{"compound": "CsCl-type HgMn", "method": "PBE", "cell volume (Z = 1) [Å³]": 36.23}
{"compound": "C36 Fe2Sc", "method": "r²SCAN", "cell volume (Z = 8) [Å³]": 349.2, "volume per atom [Å³]": 14.55}
{"compound": "wurtzite Si0.5Ge0.5", "method": "TPSS", "cell volume (4 atoms) [Å³]": 84.24}
{"compound": "ZnTiF6", "space_group": "C2/m", "method": "LDA", "cell volume [Å³]": 205.3, "number of formula units Z": 2}
{"compound": "stannic oxide (SnO2)", "space_group": "I-42d", "method": "MACE-MPA-0 (machine-learned potential)", "cell volume [Å³]": 275.3, "number of atoms in the cell": 12, "volume per atom [Å³]": 22.94}
{"compound": "Ho3Co3As2P", "space_group": "I41md", "method": "PBE", "cell volume (Z = 4) [Å³]": 636.8, "volume per atom [Å³]": 17.69}
{"compound": "Nb2TiCN2", "space_group": "P-6m2", "method": "SevenNet-0 (machine-learned potential)", "cell volume [Å³]": 65.81, "number of formula units Z": 1, "volume per atom [Å³]": 10.97}
{"compound": "KNi2P2O8", "space_group": "R-3", "method": "r²SCAN", "cell volume (hexagonal axes) [Å³]": 489.8, "number of formula units Z": 3, "volume per atom [Å³]": 12.56}
{"compound": "C10H8AgN3O2", "space_group": "P2/c", "method": "r2SCAN+rVV10", "cell volume [Å³]": 470.4, "number of atoms in the cell": 48}
{"compound": "rocksalt indium(III) nitride", "method": "r2SCAN+rVV10", "cell volume (8 atoms) [Å³]": 100.3}
{"compound": "1T-hafnium(IV) selenide", "method": "PBE+D3(BJ)", "cell volume [Å³]": 72.66, "number of formula units Z": 1}
{"compound": "TaGe", "space_group": "F-43m", "method": "PET-OMat-S (machine-learned potential)", "cell volume (8 atoms) [Å³]": 199.5}
{"compound": "Ag2HgSnSeSTe2", "space_group": "Cm", "method": "PET-OMAD-S (machine-learned potential)", "cell volume [Å³]": 465.3, "number of atoms in the cell": 16}
{"compound": "WZrSeTe3", "space_group": "P3m1", "method": "r2SCAN+rVV10", "cell volume (6 atoms) [Å³]": 162.0}
{"compound": "Ag2BrCl", "space_group": "P4/mmm", "method": "PBE", "cell volume [Å³]": 94.03, "number of formula units Z": 1, "volume per atom [Å³]": 23.51}
{"compound": "orthorhombic beryllium silicon nitride", "method": "vdW-DF3-opt2", "cell volume (Z = 4) [Å³]": 134.4}